Computed values

Fe₄Co₆NiPd₅ (#2)
functional: PBEsol
conventional cell volume: 193.9 Å³
number of formula units Z: 1

Ir₃ZnB₂ (#47)
functional: r²SCAN
volume of the conventional unit cell: 71.04 Å³
number of atoms in the cell: 6